DFT results

When HgZn₂NpO₆ (space group P-1) is calculated with DFT-r2SCAN, the energy above the convex hull is 24 meV atom⁻¹, the cohesive energy E_c is 4.38 eV/atom, the ρ is 7.57 g/cm^3 and the formation energy with SOC is -1.931 eV/atom.
When Cu₂InAlSeS₃ (space group P1) is calculated with DFT-r2SCAN, the energy above the convex hull is 25 meV atom⁻¹, the cohesive energy E_c is 3.91 eV/atom and the ρ is 4.49 g/cm^3.
When Na4Ni7(PO4)6 (space group Cm) is calculated with r²SCAN+U, the energy above the convex hull is 2 meV atom⁻¹ and the ρ is 3.85 g/cm^3.
When Rb2TcOCl5 (space group I4mm) is calculated with r²SCAN+rVV10, the energy above the convex hull is 72 meV atom⁻¹, the cohesive energy E_c is 3.66 eV/atom and the ρ is 3.32 g/cm^3.
We ran DFT-r2SCAN on KVO3 (space group Pbcm) and found that its energy above the convex hull is 0.0 meV atom⁻¹, its cohesive energy E_c is 5.35 eV/atom and its ρ is 2.93 g/cm^3. When it is measured, the density is 2.848 g/cm³ (orthorhombic, calculated from measured cell, X-ray density).
When SrN2 (space group P42/mnm) is calculated with DFT-r2SCAN, the energy above the convex hull is 60 meV atom⁻¹, the cohesive energy E_c is 4.39 eV/atom and the ρ is 3.83 g/cm^3.
We ran DFT-r2SCAN on MgNbVO6 (space group P42nm) and found that its energy above the convex hull is 101 meV atom⁻¹, its cohesive energy E_c is 6.05 eV/atom and its ρ is 4.58 g/cm^3.
We ran r²SCAN+rVV10 on BaPb₂O₂S (space group P2₁/m) and found that its energy above the convex hull is 0.0 meV atom⁻¹, its cohesive energy E_c is 4.54 eV/atom, its ρ is 7.14 g/cm^3 and its formation energy with SOC is -1.610 eV/atom.